First-principles data

r2SCAN+rVV10 gives TlU₂Se₆ (#71) a net magnetic moment μ of 0.00 μB/atom. r2SCAN gives Zr₃Zn₃N (#227) a r2SCAN resistivity of a square wire of width 8 nm at 300 K, including any spin-orbit correction of 171.5 micro-ohm cm, an electron Drude lifetime τD at T = 300 K from r2SCAN, with spin–orbit correction if any of 10.1 fs, a phonon-limited resistivity at 77 K from the Ziman formula (r2SCAN, including any spin-orbit correction) of 17.62 micro-ohm cm, a plasma frequency ωp (r²SCAN, with any spin-orbit correction) of 1.95 eV, a temperature coefficient of the phonon-limited resistivity at 300 K of 0.379 % per K and a resistivity anisotropy ρ_max/ρ_min (r2SCAN, with any spin-orbit correction) of 1.00. r2SCAN gives La₃CoAlS₇ (#173) a ∂Pa/∂T at constant strain at 300 K of 1.9 MPa/K, a temperature derivative of thermal pressure in the b direction at 300 K of 1.9 MPa/K and a thermal pressure slope ∂Pth/∂T along c at 300 K of 1.4 MPa/K. r2SCAN+rVV10 predicts that AlSiS (#166) has a Pugh's ratio B/G of 1.63, a longitudinal sound velocity vL of 5.92 km/s, a vt of 3.44 km/s, an average speed of sound of 3.82 km/s, a Debye temp. of 409 K and a κL,min of 0.92 W m-1 K-1. r2SCAN+rVV10 predicts that MgTe (magnesium telluride) (#59) (at 300 K) has a frequency ω at which the normalized cumulative κL reaches 50% of 36 cm⁻¹ and a frequency ω at which the normalized cumulative κL reaches 90% of 90 cm⁻¹. r2SCAN predicts that K₂Al₂Si₃O₁₀ (#43) has a formation enthalpy of -3.01 eV atom⁻¹. r2SCAN gives Ti3AuO (Pm-3m) a shear modulus of 82.6 GPa, a Young's modulus of 215 GPa, a Poisson's ratio (μ) of 0.30, a ρ of 8.50 g cm⁻³, a bulk modulus (K) of 179 GPa and a Ranganathan–Ostoja-Starzewski anisotropy index of 0.01. r2SCAN shifted to the HSE06 gap predicts that K₂YbBe₂F₈ (#166) has an absorption coefficient at 589 nm from direct transitions of 0.00 per μm and a η_max of an ideal 0.5 μm thick solar cell (direct transitions only) of 0.6 %. r2SCAN+rVV10 predicts that TlAgZn₂Cl₆ (#15) has a cell volume per atom of 26.8 Å3/atom. r2SCAN gives Na9ScMo6O24 (R-3) an electron effective mass in the ab plane of 19 m₀ and an electron effective mass along the c axis of 34 m₀. r2SCAN with spin–orbit coupling gives holes in Zn₃GaRhO₆ (#160) (remark: The undoped crystal's own electrons and holes change the coefficient by 10 μV/K or more up to 10¹⁸ per cm³ at 600 K and up to 10¹⁹ at 900 K, and the second set's often at heavier doping and lower temperature too. Those values, of which some even have their sign reversed, hang on the gap, and on giving electrons and holes the same relaxation time. r2SCAN usually makes a gap too narrow. HSE06 gives these bands a gap of 2.30 eV; The holes are so heavy that they may hop rather than move in bands, which the calculation assumes) a Seebeck coefficient S at T = 600 K and doping concentration 1e+18 cm⁻³ of 734 uV/K, a Seebeck coefficient S at T = 600 K and doping concentration 1e+19 cm⁻³ of 568 uV/K, a Seebeck coefficient S at T = 600 K and doping concentration 1e+20 cm⁻³ of 369 uV/K and a Seebeck coefficient S at T = 600 K and doping concentration 1e+21 cm⁻³ of 162 uV/K. r2SCAN gives a TaCu₂(112̄0) slab (#191) (10.5 Å film) a work function of 5.05 eV.